Calculated properties

| Compound | Symmetry | System | Functional | Frequency at 50% cumulative lattice thermal conductivity for 100 nm grains [cm-1] | Frequency at 90% cumulative lattice thermal conductivity for 100 nm grains [cm-1] |
|---|---|---|---|---|---|
| MgCdO2 | Cm | at 300 K | r²SCAN | 81 | 250 |